According to DFT-PBE, Ge2HfO8Zr (space group I-4) has a unit cell volume of 256.8 Å³ and a number of atoms in the cell of 24.
According to DFT-PBEsol, Ba2MgO6Te (space group Fm-3m) has a unit cell volume of 532.5 Å³ and a number of formula units Z of 4.
At the GFN1-xTB (tight binding) level, Pt2Se6Zr (space group P-3m1) (remark: doubtful: it relaxed to a cell whose proportions differ from the given one's by over 8%) shows a unit cell volume of 182.2 Å³ and a number of formula units Z of 1.
At the SCAN level, Ni3Ga2Zn (space group P-3m1) shows a unit cell volume of 69.79 Å³ and a number of formula units Z of 1.
According to MEAM (force field), CoCu3 (space group C2/c) has a unit cell volume (16 atoms) of 188.1 Å³.
According to DFT-PBEsol, IrNiSi (space group P4/nmm) has a unit cell volume (6 atoms) of 73.34 Å³.
At the DFT-r2SCAN level, Au2Rh3Zr (space group P-3m1) shows a unit cell volume of 383.5 Å³ and a number of formula units Z of 4.
According to DFT-r2SCAN, Zr3Rh5 (space group Cmcm) has a unit cell volume of 526.7 Å³ and a number of atoms in the cell of 32.
At the DFT-PBE level, GeHfO7Y2 (space group Cm) shows a unit cell volume (44 atoms) of 564.8 Å³.
At the DFT-r2SCAN level, Ga (space group Pa-3) shows a unit cell volume of 151.2 Å³ and a number of atoms in the cell of 8.
According to optB86b-vdW, Cl4GaTl (space group I4_1/a) has a unit cell volume of 699.4 Å³, a number of formula units Z of 4 and a volume per atom of 29.14 Å³.
At the DFT-PBEsol level, Li3O4Sb (space group I4/mmm) shows a unit cell volume of 146.7 Å³, a number of atoms in the cell of 16 and a volume per atom of 9.172 Å³.
At the DFT-r2SCAN level, HNiPd2Y (space group P4/mmm) shows a unit cell volume of 66.70 Å³ and a number of atoms in the cell of 5.
At the PBE+D3 level, CaCu2GeSe4 (space group I-4) shows a unit cell volume (16 atoms) of 393.6 Å³ and a volume per atom of 24.60 Å³.
According to AM05, KO2Sb (space group C2/c) has a unit cell volume (Z = 4) of 306.2 Å³.
At the DFT-r2SCAN level, AgF2Li (space group C2/m) shows a unit cell volume of 90.48 Å³ and a number of formula units Z of 2.